First-principles data

MACE-MPA-0 (machine-learned potential) gives Ti3Si (space group Fm-3m, cubic) a unit-cell volume (16 atoms) of 241.4 Å³.
DFT (r2SCAN) predicts that BaSr2CaHf2Ti2O12 (space group R3m) has a unit-cell volume (hexagonal axes) of 783.0 Å³ and a number of formula units Z of 3.
MACE-MPA-0 (machine-learned potential) gives TaBi2PO8 (space group Cm, monoclinic) a unit-cell volume (Z = 2) of 303.9 Å³.
r²SCAN+D4 gives T2-MgAl2C2 (space group P-3m1) a unit-cell volume (5 atoms) of 56.25 Å³ and a volume per atom of 11.25 Å³.
DFT (r2SCAN) gives SiOBr2 (space group P-4, tetragonal) a unit-cell volume of 525.0 Å³ and a number of atoms in the cell of 16.
DFT (PBEsol) predicts that Al8Cu (space group I4/mmm, tetragonal) has a unit-cell volume of 279.0 Å³, a number of formula units Z of 2 and a volume per atom of 15.50 Å³.
DFT (r2SCAN) gives ZrHfMg2Sb4 (space group P2/m, monoclinic) a unit-cell volume of 205.2 Å³, a number of formula units Z of 1 and a volume per atom of 25.65 Å³.
MACE-MPA-0 (machine-learned potential) predicts that aluminum arsenate (space group C2, monoclinic) has a unit-cell volume of 808.0 Å³ and a number of formula units Z of 8.
DFT (r2SCAN) gives BaSrO4 (space group I-42d, tetragonal) a unit-cell volume of 399.6 Å³, a number of atoms in the cell of 24 and a volume per atom of 16.65 Å³.
PBE+D3(BJ) gives CuSn2CaO4 (space group P4mm, tetragonal) a unit-cell volume (Z = 1) of 118.0 Å³.
r²SCAN+U predicts that Sr2YWO6 (space group P21/c) has a unit-cell volume of 279.4 Å³ and a number of atoms in the cell of 20.
PBEsol+U predicts that MgNdNi2P2 (space group P-3m1) has a unit-cell volume (Z = 1) of 90.85 Å³.
DFT (r2SCAN) gives Zn3Sc (space group Pm-3m, cubic) a unit-cell volume of 65.68 Å³ and a number of atoms in the cell of 4.
DFT (LDA) gives SnCaSe2 (space group P4/mmm, tetragonal) a unit-cell volume of 100.4 Å³, a number of atoms in the cell of 4 and a volume per atom of 25.09 Å³.
DFT (r2SCAN) predicts that RhLaN (space group P4_2/mmc, tetragonal) has a unit-cell volume of 107.9 Å³ and a number of formula units Z of 2.
DFT (PBEsol) predicts that anti-Ruddlesden-Popper Sr4Sb2O (space group I4/mmm) has a unit-cell volume of 416.3 Å³ and a number of formula units Z of 2.
DFT (LDA) predicts that Al6Zr2Y (space group P6/mmm, hexagonal) has a unit-cell volume (9 atoms) of 162.1 Å³ and a volume per atom of 18.01 Å³.
DFT (r2SCAN) predicts that TbTaO4 (space group C2/c) has a unit-cell volume of 299.1 Å³ and a number of formula units Z of 4.
DFT (r2SCAN) gives Ta2HfC3 (space group P-3m1, trigonal) a unit-cell volume of 69.09 Å³, a number of atoms in the cell of 6 and a volume per atom of 11.51 Å³.
MACE-MPA-0 (machine-learned potential) gives Co3Fe3Mn (space group Fmm2, orthorhombic) a unit-cell volume of 322.7 Å³ and a number of atoms in the cell of 28.
DFT (r2SCAN) gives Al2Pd5La (space group I4/mmm, tetragonal) a unit-cell volume (Z = 2) of 264.2 Å³.
DFT (PBEsol) gives ScN (space group P42/mnm) a unit-cell volume (8 atoms) of 116.2 Å³.
DFT (r2SCAN) predicts that RuCrSb2 (space group Pmc21) has a unit-cell volume (Z = 2) of 155.5 Å³.
DFT (PBEsol) gives rutile-type tungsten dioxide a unit-cell volume of 65.65 Å³, a number of formula units Z of 2 and a volume per atom of 10.94 Å³.